DFT results

crystal	space group	theory	remark	result
BaSrS₂O₈	P3̄m1, trigonal	DFT-PBEsol	doubtful	harmonic average of the effective mass of holes over crystal directions 2.739 m_0
Cd₅S₂SeTe₂	R3m, rhombohedral	DFT-PBEsol	-	lowest Γ-point phonon frequency excluding acoustic modes (imaginary reported as negative) 21.95 1/cm
La₂NiGaO₆	P2₁/c, monoclinic	DFT-HSE06	-	largest magnitude of the magnetisation integrated over one Ni-centred atomic sphere 0.93 Bohr magnetons
Mn₃Ru₄Ga	Pmmm, orthorhombic	DFT-r2SCAN	-	position of the reflectivity dip 570 nm; dip reflectance 55 %